Computed values

- Rb2SnTeSe2 [P-1]: r2SCAN+rVV10 theoretical lowest direct energy gap with spin–orbit effects 1.79 eV